{"formula": "Zr₂MoCo", "sg": "P4/mmm, no. 123", "xc": "r²SCAN + SOC", "orbital moment μL of Co for spins parallel to the c axis [Bohr magnetons]": 0.056, "orbital magnetic moment of cobalt with spins along the a axis [Bohr magnetons]": 0.055}
{"formula": "Ca₃Co₄As₄", "sg": "I4̄3m, no. 217", "xc": "r²SCAN + SOC", "orbital magnetic moment of cobalt with spins along the a axis [Bohr magnetons]": 0.038}
{"formula": "MnFe3Si8", "sg": "P4/mmm", "xc": "r²SCAN + SOC", "orbital moment μL of Mn for spins parallel to the c axis [Bohr magnetons]": 0.004}
{"formula": "Cr3PdN", "sg": "P-4m2", "xc": "r²SCAN + SOC", "orbital moment μL of Pd for spins parallel to the c axis [Bohr magnetons]": -0.001, "orbital magnetic moment of palladium with spins along the a axis [Bohr magnetons]": 0.002}
{"formula": "Cr₂PdC", "sg": "R3m, no. 160", "xc": "r²SCAN + SOC", "orbital moment μL of Pd for spins parallel to the c axis [Bohr magnetons]": 0.001, "orbital magnetic moment of palladium with spins along the a axis [Bohr magnetons]": 0.005}
{"formula": "MgCoRh₂C", "sg": "P4/mmm, no. 123", "xc": "r²SCAN + SOC", "orbital moment μL of Co for spins parallel to the c axis [Bohr magnetons]": 0.081, "orbital moment μL of Rh for spins parallel to the c axis [Bohr magnetons]": 0.002}
{"formula": "TiCoRhIr", "sg": "Pmmm, no. 47", "xc": "r²SCAN + SOC", "orbital magnetic moment of cobalt with spins along the a axis [Bohr magnetons]": 0.061, "orbital magnetic moment of cobalt with spins along the b axis [Bohr magnetons]": 0.056}
{"formula": "MnAuTe4", "sg": "P2/m", "xc": "r²SCAN + SOC", "Mn orbital moment for magnetization along [3 0 2̄] [Bohr magnetons]": 0.027, "Au orbital moment for magnetization along [3 0 2̄] [Bohr magnetons]": -0.001}
{"formula": "Ti₂FeCo", "sg": "P4/mmm, no. 123", "xc": "r²SCAN + SOC", "orbital moment μL of Co for spins parallel to the c axis [Bohr magnetons]": 0.040, "orbital magnetic moment of cobalt with spins along the a axis [Bohr magnetons]": 0.041}
{"formula": "(NH₄)₂NaVF₆", "sg": "C2/m, no. 12", "xc": "r²SCAN + SOC", "orbital magnetic moment of vanadium with spins along the b axis [Bohr magnetons]": -0.043}
{"formula": "BaLaNiTe₃", "sg": "Cmcm, no. 63", "xc": "r²SCAN + SOC", "orbital moment μL of Ni for spins parallel to the c axis [Bohr magnetons]": 0.029, "Ni orbital moment for magnetization along [1 0 0] [Bohr magnetons]": 0.017}
{"formula": "BaV2F8", "sg": "C2/m", "xc": "r²SCAN + SOC", "orbital magnetic moment of vanadium with spins along the b axis [Bohr magnetons]": -0.044}
{"formula": "WFeRhPt", "sg": "I-4m2", "xc": "r²SCAN + SOC", "orbital magnetic moment of platinum with spins along the a axis [Bohr magnetons]": 0.011}
{"formula": "CoMnN₂", "sg": "R3m, no. 160", "xc": "r²SCAN + SOC", "orbital moment μL of Co for spins parallel to the c axis [Bohr magnetons]": 0.057, "orbital magnetic moment of cobalt with spins along the a axis [Bohr magnetons]": 0.055, "orbital magnetic moment of manganese with spins along the a axis [Bohr magnetons]": -0.005}
{"formula": "Ti6Mn5Ir", "sg": "Immm", "xc": "r²SCAN + SOC", "orbital magnetic moment of iridium with spins along the b axis [Bohr magnetons]": 0.026, "orbital magnetic moment of iridium with spins along the a axis [Bohr magnetons]": 0.024}
{"formula": "HfCoRh2", "sg": "P4/mmm", "xc": "r²SCAN + SOC", "orbital moment μL of Co for spins parallel to the c axis [Bohr magnetons]": 0.076, "orbital magnetic moment of cobalt with spins along the a axis [Bohr magnetons]": 0.076}
{"formula": "Hf₄CoRu₃", "sg": "Pmmm, no. 47", "xc": "r²SCAN + SOC", "orbital magnetic moment of cobalt with spins along the b axis [Bohr magnetons]": 0.066, "orbital moment μL of Co for spins parallel to the c axis [Bohr magnetons]": 0.065}
{"formula": "VNiIr₂", "sg": "P4/mmm, no. 123", "xc": "r²SCAN + SOC", "orbital moment μL of V for spins parallel to the c axis [Bohr magnetons]": -0.005}
{"formula": "Ti₅Co₆Ni", "sg": "Immm, no. 71", "xc": "r²SCAN + SOC", "orbital magnetic moment of nickel with spins along the b axis [Bohr magnetons]": 0.060}
{"formula": "KMnVS₃", "sg": "Cmcm, no. 63", "xc": "r²SCAN + SOC", "vanadium orbital moment m_orb for the [0.05 1 −0.01] spin direction [Bohr magnetons]": -0.024}
{"formula": "YNb₂Pd₉", "sg": "P4/mmm, no. 123", "xc": "r²SCAN + SOC", "orbital magnetic moment of niobium with spins along the a axis [Bohr magnetons]": -0.027}
{"formula": "ZrFeCo2", "sg": "R-3m", "xc": "r²SCAN + SOC", "orbital moment μL of Co for spins parallel to the c axis [Bohr magnetons]": 0.085, "orbital magnetic moment of cobalt with spins along the a axis [Bohr magnetons]": 0.079}
{"formula": "TaFe₄Co", "sg": "F4̄3m, no. 216", "xc": "r²SCAN + SOC", "orbital magnetic moment of tantalum with spins along the a axis [Bohr magnetons]": -0.053, "orbital magnetic moment of iron with spins along the a axis [Bohr magnetons]": 0.067, "orbital magnetic moment of cobalt with spins along the a axis [Bohr magnetons]": 0.186}
{"formula": "MnNi₂Ir", "sg": "I4̄m2, no. 119", "xc": "r²SCAN + SOC", "orbital moment μL of Mn for spins parallel to the c axis [Bohr magnetons]": 0.031, "orbital magnetic moment of manganese with spins along the a axis [Bohr magnetons]": 0.051}
{"formula": "Na₂GaVF₈", "sg": "Cmmm, no. 65", "xc": "r²SCAN + SOC", "orbital magnetic moment of vanadium with spins along the a axis [Bohr magnetons]": -0.046, "orbital moment μL of V for spins parallel to the c axis [Bohr magnetons]": -0.032}
{"formula": "CuInCrS₄", "sg": "Imma, no. 74", "xc": "r²SCAN + SOC", "orbital magnetic moment of copper with spins along the a axis [Bohr magnetons]": 0.032, "orbital moment μL of Cu for spins parallel to the c axis [Bohr magnetons]": 0.026}
{"formula": "SnVF₄", "sg": "Cmmm, no. 65", "xc": "r²SCAN + SOC", "orbital magnetic moment of vanadium with spins along the a axis [Bohr magnetons]": -0.033, "orbital magnetic moment of vanadium with spins along the b axis [Bohr magnetons]": -0.026}
{"formula": "manganese tetraboride", "sg": "Immm, no. 71", "xc": "r²SCAN + SOC", "orbital magnetic moment of manganese with spins along the a axis [Bohr magnetons]": 0.000, "orbital moment μL of Mn for spins parallel to the c axis [Bohr magnetons]": -0.009}
{"formula": "Hf₃Co₂Ir", "sg": "P4/mmm, no. 123", "xc": "r²SCAN + SOC", "orbital moment μL of Co for spins parallel to the c axis [Bohr magnetons]": 0.071, "orbital magnetic moment of cobalt with spins along the a axis [Bohr magnetons]": 0.068}
{"formula": "YCoB₂", "sg": "Pnma, no. 62", "xc": "r²SCAN + SOC", "orbital magnetic moment of cobalt with spins along the a axis [Bohr magnetons]": 0.028}
{"formula": "CrV₃Se₈", "sg": "R3̄m, no. 166", "xc": "r²SCAN + SOC", "orbital moment μL of V for spins parallel to the c axis [Bohr magnetons]": -0.022, "orbital magnetic moment of vanadium with spins along the a axis [Bohr magnetons]": -0.018}
{"formula": "NbMnNi₂", "sg": "P4/mmm, no. 123", "xc": "r²SCAN + SOC", "orbital moment μL of Nb for spins parallel to the c axis [Bohr magnetons]": -0.018, "orbital moment μL of Ni for spins parallel to the c axis [Bohr magnetons]": 0.007, "orbital magnetic moment of nickel with spins along the a axis [Bohr magnetons]": 0.006}